According to r²SCAN, BaGeIrO6 (P312) has a mean electron mass of 1.90 electron masses.
According to r²SCAN+rVV10, Na3Ba3BiAs2 (P-62m) has a mean electron mass of 0.35 electron masses.